Computed values

r²SCAN predicts that Sm-type Li has a ρλ along the worst axis of 9.86 ×10⁻¹⁶ Ω m².
r²SCAN gives teepleite (Na2BO4H4Cl) (at T = 300 K) a frequency at which the normalised accumulated lattice thermal conductivity reaches 50% of 79 1/cm.
r²SCAN predicts that Al2GaC (R-3m, rhombohedral) has a bulk modulus B of 111 GPa.
r²SCAN predicts that HoFeSi (P4/nmm) has an absorptive part of the interband relative permittivity at 0.5 eV of 34, an absorptive part of the interband relative permittivity at 0.75 eV of 38, an absorptive part of the interband relative permittivity at 1 eV of 33, an absorptive part of the interband relative permittivity at 1.25 eV of 23, an absorptive part of the interband relative permittivity at 1.5 eV of 19 and an absorptive part of the interband relative permittivity at 2 eV of 14.
r²SCAN predicts that Al3Fe3Mn2 (Immm, orthorhombic) has a number of electrons in occupied 3d states per Mn atom of 5.7, a barycentre of the filled part of the Mn 3d band referenced to the Fermi energy of -2.68 eV, a number of electrons in occupied 3d states per Fe atom of 6.8, a barycentre of the filled part of the Fe 3d band referenced to the Fermi energy of -2.57 eV, a number of electrons in occupied 3p states per Al atom of 2.6 and a barycentre of the filled part of the Al 3p band referenced to the Fermi energy of -3.82 eV.
r2SCAN+rVV10 gives CuSrSb (I41md, tetragonal) a volume per atom of 26 A^3/atom.
r²SCAN gives Hf2TiWAlN5 (Imm2, orthorhombic) a maximum first-shell Hf–neighbour separation r_max of 2.304 Å.
r²SCAN predicts that Sc4Fe2Ga5 (P2/m) has a Vzz(Fe) of 3.78 ×10²¹ V/m² and a quadrupole asymmetry parameter for iron of 0.29.
r2SCAN+rVV10 predicts that Ga4SiSe7 (Pc) has a volume per atom of 26 A^3/atom.
r2SCAN+rVV10 predicts that Y3Ge4(001) [Cmcm] deposited on SrO(100) [Fm-3m] (remark: this method failed a lab check: work of separation) has a work of interfacial separation of 0.815 J m-2.
HSE06 predicts that KGaZrCl6 (P42nm) has a theoretical Eg (direct) of 3.67 eV and a theoretical band gap with SOC of 3.62 eV.
r²SCAN gives Ta2NbOs3Rh6 (C2/m) a Ta–neighbour distance averaged over the 12 closest atoms of 2.742 Å and a Nb–neighbour distance averaged over the 12 closest atoms of 2.743 Å.
r2SCAN+rVV10 gives InMg2LiTe4 (I-42m, tetragonal) an average electron effective mass of 0.58 m_0.
r²SCAN predicts that Ca3Cu3As4O16 (P21/c, monoclinic) has an elastic constant C44 of 47.5 GPa, an elastic constant C55 of 36.0 GPa, an elastic constant C66 of 26.8 GPa, an elastic constant C15 of 6.6 GPa, an elastic constant C25 of 2.2 GPa and an elastic constant C35 of -4.7 GPa.
r²SCAN gives ReCs5O6 (C2/m, monoclinic) a mean atoms-in-molecules (AIM) basin volume for Cs of 32.8 Å^3, a mean atoms-in-molecules (AIM) basin volume for Re of 8.9 Å^3 and a mean atoms-in-molecules (AIM) basin volume for O of 15.1 Å^3.
r²SCAN gives Rh4Er5Ge10 (P4/mbm, tetragonal) a Vzz(Rh) of -4.17 ×10²¹ V/m² and a quadrupole asymmetry parameter for rhodium of 0.66.